Within DFT-r2SCAN, ScIn(BO3)2 (R-3) is found to have a formation energy of -2.78 eV/atom.
Sc2Pd3Zn (P-3m1) was studied in DFT-r2SCAN, where its formation energy equals -0.83 eV/atom.
LiMo2O4 (Imm2) was studied in DFT-HSE06, where its formation energy equals -1.91 eV/atom.
Within DFT-r2SCAN, Ti2ON (P4/mmm) is found to have a formation energy of -2.27 eV/atom.
Within DFT-r2SCAN, LaIrAl11 (C2/m) is found to have a formation energy of -0.34 eV/atom.
Fr2ZnFe(CN)6 (Fm-3m) was studied in DFT-r2SCAN, where its formation energy equals -0.21 eV/atom.
BaAgSn intermetallic (P213) was studied in DFT-PBEsol, where its formation energy equals -0.44 eV/atom.
Experiment gives SrSeO4 (P21/c) a formation enthalpy of -1142.6 kJ/mol (298 K). strontium selenate (P21/c) was studied in RPBE, where its formation energy equals -1.54 eV/atom.
barium lutetium zinc oxide (Ba3Lu2Zn5O11) (F-43m) was studied in DFT-r2SCAN, where its formation energy equals -2.53 eV/atom.
Within r²SCAN+rVV10, a random alloy of Sb1.25Y0.75S3 (Pnma) is found to have a formation energy of -1.08 eV/atom.
Within DFT-PBEsol, strontium scandium hafnium oxide (SrSc2HfO6) (P-6m2) is found to have a formation energy of -2.99 eV/atom.
CrFePd4 intermetallic (P4/mmm) was studied in DFT-r2SCAN, where its formation energy equals -0.16 eV/atom.
CoRh2Ir intermetallic (I-4m2) was studied in rMS-RPBEl (remark: doubtful: it includes the strain energy of another functional's geometry), where its formation energy equals -0.01 eV/atom.
CrPt2 intermetallic (Immm) was studied in DFT-r2SCAN, where its formation energy equals -0.35 eV/atom.
Within SG4, scandium zirconium mercury nitride (ScZr2HgN) (P4/mmm) is found to have a formation energy of -1.05 eV/atom.
Within DFT-r2SCAN, Hf4Mn3Co intermetallic (P2/m) is found to have a formation energy of -0.10 eV/atom.
Y4AgSeS2 (P2/m) was studied in DFT-r2SCAN, where its formation energy equals -1.67 eV/atom.
C16H28N2NiO10S4 (P-1) was studied in r²SCAN+rVV10, where its formation energy equals -0.48 eV/atom.
BaAm2Si2S8 (Cc) was studied in DFT-r2SCAN, where its formation energy equals -1.55 eV/atom.
Within DFT-r2SCAN, LiYbAu2P2 (P-3m1) is found to have a formation energy of -0.75 eV/atom.
Pd3Cd4 intermetallic (Immm) was studied in MACE-MPA-0 (machine-learned potential), where its formation energy equals -0.36 eV/atom.
Ti4GeSb7 (Pm) was studied in DFT-r2SCAN, where its formation energy equals -0.37 eV/atom.
Mg3ZrCd4 (P4/mmm) was studied in DFT-r2SCAN, where its formation energy equals -0.12 eV/atom.
Within DFT-r2SCAN, Pd8Cu2Bi (C2/m) is found to have a formation energy of -0.13 eV/atom.